Simulation summary

formula; symmetry; case; method; remark; result
BaNb2Xe5F22; Fmmm, no. 69; -; r2SCAN; -; "principal component of the electric field gradient at the barium site 6.38 ×10²¹ V/m²; (Vxx − Vyy)/Vzz at the Ba site 0.13; Ba quadrupolar coupling magnitude 36.4 MHz; highest zero-field quadrupole resonance frequency of the Ba nuclei 18.2 MHz; principal component of the electric field gradient at the niobium site 3.28 ×10²¹ V/m²; (Vxx − Vyy)/Vzz at the Nb site 0.00"
SrMnSbF; P4/nmm, no. 129; 3d core orbital of strontium, reference: strontium, in space group 225; r2SCAN; -; "core-electron binding energy (CEBE) measured from the VB top 134.13 eV; core-level shift (CLS) -0.07 eV; initial-state component of the XPS chemical shift -1.27 eV; final-state screening contribution to the chemical shift 1.20 eV"
CsZnP; P63/mmc, no. 194; -; DD-RSH-CAM; -; computed band gap 1.4 eV
Sr3Ge10; R-3m, no. 166; -; r2SCAN+rVV10; -; "D_calc 5.18 g cm⁻³; signed distance to the hull of all other phases (positive above) 24 meV/atom; E_coh 3.96 eV atom⁻¹; total DOS at the Fermi energy 0.06 per eV per atom"
Sr2CuGa; R3m, no. 160; -; MACE-MPA-0 (machine-learned potential); -; lowest optical-branch frequency at the BZ center (negative for an imaginary mode) 74.45 cm^-1
Rb3Tl3GeO8; R-3m; -; r2SCAN; -; energy offset between the first and second valence bands 0.02 eV
Y6OsI10; P-1; 189Os Mössbauer spectrum; r2SCAN+rVV10; -; Os Mössbauer isomer shift with respect to the ¹⁸⁹Ir source -2.86 mm/s
Mg3Al2O6; R3m, no. 160; -; r2SCAN+rVV10; -; me* 0.36 m_e
Na3RuH7; P42/mnm, no. 136; -; r2SCAN; -; total (electronic + ionic) dielectric constant 9
GeSb2Se4; -; two-dimensional crystal; r2SCAN; doubtful; ionization potential 4.9 eV
(100)-oriented Hf2CuSb3 surface; P-4m2, no. 115; terminated by a half layer of HfSb2 over HfCuSb; r2SCAN; -; isotropic part of the surface stress tensor (positive for tension) -1.5 N/m
amorphous (Lu2O3)0.5(Ta2O5)0.5; -; -; r2SCAN+rVV10; "a learned potential made the glass; this method failed its lab check; its conductivities tend to be low"; thermal conductivity at 600 K from Allen-Feldman theory 0.781 W/m·K
Ti3Pd4Zn4; Immm, no. 71; -; r2SCAN; -; "Ti 3d PDOS at EF (states/eV/Ti atom) 0.50; Pd 4d PDOS at EF (states/eV/Pd atom) 0.072; Zn 3d PDOS at EF (states/eV/Zn atom) 0.005"
4H-silicon carbide; -; point defect La_{Si}, 2a site at (0, 0, 0); HSE06; -; "ZPL energy for electron capture by the 0 charge state 2.05 eV; reorganization energy for electron capture by the q = 0 defect 0.46 eV; mean phonon energy of the q → q − 1 electron-capture transition with q = 0 69 meV; S (Huang–Rhys, lower bound) for e⁻ capture at q = 0 6.7; classical energy barrier to non-radiative electron capture by the defect in charge state 0 1.36 eV; Eem (radiative e⁻ capture, initial charge 0) 1.58 eV"
ScCo4Ga3; P4/mmm, no. 123; -; r2SCAN; -; "shortest Co–Ga distance 2.48 Å; shortest Sc–Co distance 2.59 Å"
BaLa5In4; P4/mmm; -; r2SCAN; -; "shortest La–In distance 3.35 Å; nearest-neighbour Ba–Ba distance 3.96 Å"
Ca2Au3In4Ge2; Cmmm, no. 65; -; r2SCAN; -; "ε″ (interband, 0.5 eV) 58; ε″ (interband, 0.75 eV) 39; ε″ (interband, 1 eV) 29; ε″ (interband, 1.25 eV) 25; ε″ (interband, 1.5 eV) 19; ε″ (interband, 2 eV) 17"
PNF2; Cmc21, no. 36; -; r2SCAN+rVV10 and r2SCAN; -; "C11 30.7 GPa; C12 3.0 GPa; C13 8.8 GPa; C22 28.5 GPa; C23 11.4 GPa; C33 75.0 GPa"
magnesium metasilicate (MgSiO3); Pbcn, no. 60; at a temperature of 300 K; r2SCAN; -; "50% quantile of the κL-weighted phonon frequency distribution for a 100 nm grain size 131 cm^-1; 90% quantile of the κL-weighted phonon frequency distribution for a 100 nm grain size 366 cm^-1"
C9H5Cl3N2O; P21/c, no. 14; -; r2SCAN+rVV10; -; V/N 12 Å³ per atom
Hf6Co5Ru; Immm; -; r2SCAN; -; enthalpy of formation -0.5 eV atom⁻¹
SrBiO2(NO3); Cm; -; r2SCAN; signs depend on the cell's orientation; "piezoelectric constant d31 0.7 pC/N; piezoelectric constant d32 -1.3 pC/N; piezoelectric constant d33 -1.6 pC/N; piezoelectric constant d35 0.7 pC/N"
Mo3S4SeTe; Cm, no. 8; -; r2SCAN+D3(BJ); -; V/N 20 Å³ per atom
Sr2ZnUO6; P21/c, no. 14; -; r2SCAN; -; "vibrational free energy at 50 K 51 meV/atom; vibrational free energy at 100 K 48 meV/atom; vibrational free energy at 200 K 35 meV/atom; vibrational free energy at 298 K 13 meV/atom; vibrational free energy at 600 K -93 meV/atom; vibrational free energy at 1000 K -292 meV/atom"